First-principles data

With r²SCAN+rVV10, we obtain for Lu$_{2}$Ge$_{2}$O$_{5}$ (P-3m1, trigonal) a volume of the conventional unit cell (9 atoms) of 125.3 Å³ and a volume per atom of 13.92 Å³. With SOGGA, we obtain for BeCd$_{5}$Se$_{4}$Te$_{2}$ (P3m1, trigonal) a cell volume of 335.5 Å³ and a number of formula units Z of 1. With PET-OMAD-S+D3(BJ) (machine-learned potential), we obtain for WSTe (Cm, monoclinic) a cell volume V of 364.6 Å³ and a number of formula units Z of 6. Calculations on MgGe$_{2}$Se$_{5}$ (C2/m, monoclinic) with r²SCAN+rVV10 yield a unit-cell volume (Z = 4) of 803.8 Å³. Calculations on Zn$_{4}$OsRu$_{3}$Ni$_{24}$ (Cmmm, orthorhombic) with r2SCAN meta-GGA yield a volume of the unit cell (Z = 2) of 712.3 Å³. Calculations on Cd$_{4}$TeSe$_{3}$ (P-43m, cubic) with PET-OMat-S+D3(BJ) (machine-learned potential) yield a volume of the conventional unit cell of 241.2 Å³, a number of formula units Z of 1 and a volume per atom of 30.15 Å³. With r2SCAN meta-GGA, we obtain for WMnRuAl (F-43m) a cell volume V of 213.6 Å³ and a number of atoms in the cell of 16. With MACE-MPA-0 (machine-learned potential), we obtain for Zn$_{7}$Ta$_{6}$ (R-3m, rhombohedral) a unit-cell volume (hexagonal axes, Z = 3) of 609.5 Å³ and a volume per atom of 15.63 Å³. With DFT (PBEsol), we obtain for Ru$_{5}$Rh (Cmmm, orthorhombic) a cell volume V (12 atoms) of 160.6 Å³ and a volume per atom of 13.39 Å³. Calculations on Co$_{4}$Rh (I4/m, tetragonal) with BEEF-vdW yield a unit cell volume (10 atoms) of 118.8 Å³. Calculations on W$_{5}$TaTi$_{2}$ (P4$_{2}$/mmc, tetragonal) with r2SCAN meta-GGA yield a unit cell volume (Z = 2) of 257.9 Å³. Calculations on AlB2-type titanium diboride with DFT-LDA yield a cell volume of 24.57 Å³, a number of atoms in the cell of 3 and a volume per atom of 8.189 Å³.